formula; space group; functional; remark; result
CoRuSi4; I4_1/amd; MACE-MPA-0 (machine-learned potential); -; "conventional cell volume 335.6 Å³; number of atoms in the cell 24"
Ba2PoO4; I4/mmm; HSE06; -; "volume of the unit cell 261.0 Å³; number of formula units Z 2"
CsKLiSb; R3m; PBEsol; doubtful: two programs disagree under PBEsol; "unit cell volume (hexagonal axes) 486.6 Å³; number of atoms in the cell 12"
Rb2Au17; R-3m; r²SCAN; -; "unit-cell volume (hexagonal axes) 1157 Å³; number of formula units Z 3"
In3Sn; P6_3/mmc; MACE-MPA-0 (machine-learned potential); -; "unit-cell volume (8 atoms) 219.7 Å³; volume per atom 27.46 Å³"
CaBeSi2Sb4; I-4; r²SCAN; -; volume of the unit cell (16 atoms) 473.9 Å³
Al2BAs3; Imm2; r²SCAN; -; "unit cell volume (Z = 2) 235.3 Å³; volume per atom 19.61 Å³"
Rh2CoPtAl4; R-3m; PET-OMat-S (machine-learned potential); -; volume of the unit cell (hexagonal axes, 24 atoms) 321.9 Å³
Sc6Pb2S; P-3m1; PBEsol; -; "unit cell volume (9 atoms) 195.8 Å³; volume per atom 21.76 Å³"
Y5Ti3N8; R-3m; HSE06; -; "unit cell volume (hexagonal axes) 588.6 Å³; number of formula units Z 3; volume per atom 12.26 Å³"
K2GeBr4; C2/m; PET-MAD-S 1.6 (machine-learned potential); -; "unit cell volume 446.6 Å³; number of formula units Z 2"
Li6S2Se; I4/mmm; HISS; -; "volume of the conventional unit cell 288.2 Å³; number of atoms in the cell 18"